We ran hybrid DFT (HSE06) on Nb8Pd in Fmmm and found that its volume of the conventional unit cell is 626.8 Å³, its number of atoms in the cell is 36 and its volume per atom is 17.41 Å³.
We ran rev-vdW-DF2 on SbSe in Imm2 and found that its unit cell volume (Z = 4) is 231.3 Å³ and its volume per atom is 28.91 Å³.